First-principles data

| formula | space group | theory | result |
|---|---|---|---|
| hexagonal MoS2(0001) on top of hexagonal CdSe(10-10) | - | r2SCAN+rVV10 with HSE06 band edges | valence band lineup (MoS2 measured from CdSe) 0.370 eV; conduction band lineup (MoS2 measured from CdSe) 0.359 eV |
| ZrSe3 | P21/m | DFT-HSE06 | assured m*_DOS,h (HSE06) 0.90 m₀; HSE06 mean in-plane hole mass 0.389 m₀ |
| NbNiRuGa | No. 119 | DFT-r2SCAN | EFG V_zz (Nb) -0.54 ×10²¹ V/m²; quadrupole asymmetry parameter for niobium 0.00; magnitude of e²qQ/h at the Nb site 4.19 MHz; highest-frequency Nb NQR line 0.698 MHz; EFG V_zz (Ni) -4.35 ×10²¹ V/m²; quadrupole asymmetry parameter for nickel 0.00 |
| beta-CaB4O7 | - | DFT-r2SCAN | V/N 8.1 A^3/atom |